DFT results

formula; symmetry; method; remark; ΔE_mix vs. Fmmm Ca2Al2O5 and Fmmm Ca2Ga2O5 [meV/atom]
Ca4AlGa3O10; Fmm2; MN15; doubtful: it includes the strain energy of another functional's geometry; 7.884